First-principles data

We ran DFT (r2SCAN) on Gd12Ta3VO28 in C2/m and found that its cell volume (88 atoms) is 1177 Å³ and its volume per atom is 13.37 Å³.